Calculated properties

Ta2Se8I (I422) by PBEsol -> volume of the conventional unit cell 1155 Å³, number of atoms in the cell 44, volume per atom 26.25 Å³
orthorhombic NbMo (Cmm2) by PBEsol -> unit-cell volume 195.7 Å³, number of formula units Z 6